{"formula": "Hf2PbC", "sg": "P63/mmc", "xc": "r²SCAN", "fully quasi-harmonic mean linear thermal expansivity at T = 300 K computed with r2SCAN [ppm/°C]": 7.7, "fraction of the positive contribution to thermal expansion canceled by modes with negative Grüneisen parameters at 300 K (r2SCAN) [%]": 0.00, "experimental value": "linear thermal expansion coefficient 8.3 10⁻⁶/K (211 MAX phase, polycrystal, dilatometry)"}
{"formula": "GaTaO4", "sg": "I41md", "case": "holes", "xc": "r2SCAN + SOC", "thermopower S with 1e+18 carriers/cm³ at 900 K [μV K⁻¹]": 719, "thermopower S with 1e+19 carriers/cm³ at 900 K [μV K⁻¹]": 521, "thermopower S with 1e+20 carriers/cm³ at 900 K [μV K⁻¹]": 325, "thermopower S with 1e+21 carriers/cm³ at 900 K [μV K⁻¹]": 145}
{"formula": "CGeLa2O7", "sg": "P-1, #2", "xc": "r²SCAN", "Pugh's ratio B/G": 2.27, "longitudinal sound velocity [km s⁻¹]": 5.40, "transverse sound velocity [km s⁻¹]": 2.85, "mean sound velocity vm [km s⁻¹]": 3.18, "Debye temperature [K]": 399, "lower limit of lattice thermal conductivity [W m-1 K-1]": 1.1}
{"formula": "Ag2Pd3Sn", "sg": "Cmmm, #65", "xc": "r²SCAN", "cell volume per atom [Å^3/atom]": 17}
{"formula": "Hf3Si4Ti", "sg": "Pm, #6", "xc": "r²SCAN", "partial DOS of Hf 5d states at EF per eV and Hf atom": 0.29, "partial DOS of Ti 3d states at EF per eV and Ti atom": 0.48, "partial DOS of Si 3p states at EF per eV and Si atom": 0.051}
{"formula": "As4K7Ta", "sg": "Pmn21, #31", "xc": "r2SCAN and r2SCAN+rVV10", "electronic dielectric constant": 5.22, "lattice contribution to the static dielectric constant": 5.22, "index of refraction (n)": 2.29, "birefringence": 0.034, "reflectance R (hν < Eg)": 0.153, "αe [Å³ per formula unit]": 52.9}
{"formula": "GeIr3Mn3Si2Zr3", "sg": "Imm2, #44", "xc": "SevenNet-l3i5 (machine-learned potential)", "polycrystalline shear wave velocity [km s⁻¹]": 1.780, "Debye temperature ΘD from the average sound velocity [K]": 245.2}
{"formula": "Bi2HgSn", "sg": "Pmmn, #59", "xc": "r²SCAN", "D(E) averaged from about 0.2 eV below to about 0.2 eV above EF [states/eV per atom]": 0.457}
{"formula": "Os3Th4(110) surface", "sg": "I-43d, #220", "xc": "r²SCAN", "E_surf [J/m²]": 1.2}
{"formula": "CsN30Y30", "sg": "Fmmm, #69", "xc": "r2SCAN+rVV10", "computed band gap Eg [eV]": 0.0}
{"formula": "3R-MoSe2", "sg": "R3m", "case": "+1.5% uniaxial strain along [1-100], other dimensions held", "xc": "r2SCAN+D3(BJ)", "lowest optical-branch frequency at the BZ center (negative for an imaginary mode) [1/cm]": 169.1}
{"formula": "Fe6Sn", "sg": "R-3m, #166", "case": "double counting: fixed, bands: pbesol, kelvin: 600", "xc": "PBEsol+DMFT at 600 K with a fixed double counting, paramagnetic", "paramagnetic DMFT band gap [eV]": 0.0, "maximum persistent local magnetic moment along one axis in the paramagnetic state (DMFT) [Bohr magnetons]": 2.32, "highest DMFT-calculated instantaneous local moment along the quantization axis [Bohr magnetons]": 2.62}